First-principles data

* ZrTi2S6 (P-31m): rev-vdW-DF2 cell volume (Z = 1) 180.7 Å³
* monoclinic Tl2ThCl6 (P21/c): r2SCAN+rVV10 cell volume (Z = 2) 564.8 Å³, volume per atom 31.38 Å³
* HfSnTe3S (Pm): PBE+D3(BJ) cell volume 174.4 Å³, number of atoms in the cell 6
* tetragonal LaMgGe2 (I41/amd): r2SCAN cell volume 733.1 Å³, number of formula units Z 8
* AgBiSe2 (P4/mmm): PW91 cell volume (4 atoms) 101.3 Å³
* BaPd5Au7 (Imm2): r2SCAN cell volume (Z = 2) 480.7 Å³
* tetragonal Ba2SrFeO6 (I4/m): r2SCAN (remark: doubtful) cell volume (20 atoms) 299.2 Å³
* CsAlAs2Se4S (P1): r2SCAN cell volume (9 atoms) 278.5 Å³
* rhombohedral SnZrO3 (R3m): r2SCAN cell volume (hexagonal axes, 15 atoms) 220.3 Å³
* Al2AsP (P-4m2): PBE cell volume 88.59 Å³, number of atoms in the cell 4, volume per atom 22.15 Å³
* cubic TaZn2 (Fd-3m): PBEsol cell volume (24 atoms) 344.5 Å³, volume per atom 14.35 Å³
* trigonal SrGaSiH (P3m1): CHGNet 0.3.0 (machine-learned potential) cell volume 77.55 Å³, number of formula units Z 1
* Li8SnGeO8 (Amm2): r2SCAN cell volume (36 atoms) 358.6 Å³
* orthorhombic Y2BC3 (Imm2): PBEsol cell volume 119.8 Å³, number of formula units Z 2, volume per atom 9.981 Å³
* Rb2SnO2S (Cmcm): r2SCAN+rVV10 cell volume (24 atoms) 527.0 Å³
* hexagonal BaMnO3 (P63mc): MACE-MPA-0+D3(BJ) (machine-learned potential) cell volume (Z = 2) 142.4 Å³
* tetragonal POCl (P4/nmm): r2SCAN+D4 cell volume 86.76 Å³, number of atoms in the cell 6, volume per atom 14.46 Å³
* Fe4Pt3Pd (Pmmm): EAM (force field) cell volume (8 atoms) 103.3 Å³
* trigonal Sr2Mg12Ga7 (P-3): r2SCAN cell volume 473.1 Å³, number of formula units Z 1
* monoclinic ScAlO3 (C2/c): PBE cell volume (Z = 8) 458.8 Å³
* triclinic Pd4Ge (P-1): PBEsol cell volume 145.7 Å³, number of formula units Z 2
* trigonal ScGe2SbSe5 (P3m1): LDA cell volume (9 atoms) 206.9 Å³, volume per atom 22.99 Å³
* hexagonal FeNi3Si2 (P-6m2): r2SCAN cell volume (6 atoms) 65.07 Å³, volume per atom 10.85 Å³
* ThCu4Ag (F-43m): r2SCAN cell volume 376.8 Å³, number of atoms in the cell 24